Calculated properties

Ba$_{3}$MgSb$_{2}$O$_{9}$ (P6$_{3}$/mmc), tungsten substituting for antimony | HSE06 hybrid DFT | (1+/0) thermodynamic transition level above the valence band edge 3.80 eV | (1+/0) thermodynamic transition level below the conduction band edge 1.02 eV | (0/1−) thermodynamic transition level above the valence band edge 4.53 eV | (0/1−) thermodynamic transition level below the conduction band edge 0.29 eV
CuGa$_{3}$As$_{2}$Te$_{2}$ (P-4m2), magnesium substituting for gallium, Wyckoff position 2f (0.5, 0.5, 0.27) | HSE06 hybrid DFT | (0/1−) thermodynamic transition level above the valence band edge 0.04 eV | (0/1−) thermodynamic transition level below the conduction band edge 0.90 eV
Sc$_{2}$WO$_{6}$ (P4$_{2}$/mnm), zirconium substituting for scandium | r²SCAN with HSE06 band edges (remark: further charges may be stable) | (1+/0) thermodynamic transition level above the valence band edge 3.17 eV | (1+/0) thermodynamic transition level below the conduction band edge 0.77 eV
Sr$_{2}$P$_{2}$S$_{6}$ (P2$_{1}$/c), phosphorus vacancy | HSE06 hybrid DFT | (1+/1−) thermodynamic transition level above the valence band edge 2.23 eV | (1+/1−) thermodynamic transition level below the conduction band edge 2.04 eV
h-BN (P63/mmc), vacancy of B next to a vacancy of N | PBE0 (remark: the host may rearrange around v_B–v_N(+1)) | (1+/0) thermodynamic transition level above the valence band edge 0.86 eV
Sr2InTaO6 (C2/m), Co on Ta's site | r²SCAN with HSE06 band edges | (3+/2+) thermodynamic transition level above the valence band edge 0.64 eV | (3+/2+) thermodynamic transition level below the conduction band edge 5.09 eV | (2+/1+) thermodynamic transition level above the valence band edge 0.72 eV | (2+/1+) thermodynamic transition level below the conduction band edge 5.00 eV | (1+/0) thermodynamic transition level above the valence band edge 0.98 eV | (1+/0) thermodynamic transition level below the conduction band edge 4.74 eV
SrCaZnP$_{2}$ (Cmc2$_{1}$), lithium substituting for zinc | DD-RSH-CAM | (0/1−) thermodynamic transition level above the valence band edge 0.02 eV | (0/1−) thermodynamic transition level below the conduction band edge 1.19 eV
Ca4Nb2O9 (P21/c), interstitial H | HSE06 hybrid DFT | (1+/1−) thermodynamic transition level above the valence band edge 4.28 eV | (1+/1−) thermodynamic transition level below the conduction band edge 0.67 eV
BaAgSb (P6$_{3}$/mmc), strontium substituting for silver | HSE06 hybrid DFT | (1+/0) thermodynamic transition level above the valence band edge 0.51 eV | (1+/0) thermodynamic transition level below the conduction band edge 0.00 eV
baddeleyite (zirconia), germanium substituting for zirconium paired with a zirconium vacancy | PBE0 (remark: the host may rearrange around Ge_Zr–v_Zr(-2); Ge_Zr–v_Zr(-4) may not be converged) | (2−/4−) thermodynamic transition level above the valence band edge 2.59 eV
V$_{2}$O$_{3}$(SeO$_{4}$)$_{2}$ (C2/c), chlorine substituting for oxygen, at (0.15, 0.12, 0.91), Wyckoff 8f | HSE06 hybrid DFT | (1+/0) thermodynamic transition level above the valence band edge 1.94 eV | (1+/0) thermodynamic transition level below the conduction band edge 1.80 eV | (0/1−) thermodynamic transition level above the valence band edge 3.65 eV | (0/1−) thermodynamic transition level below the conduction band edge 0.09 eV
Cu2TiSe3 (C2/m), Al on Ti's site | r²SCAN with HSE06 band edges | (0/1−) thermodynamic transition level above the valence band edge 0.11 eV | (0/1−) thermodynamic transition level below the conduction band edge 0.73 eV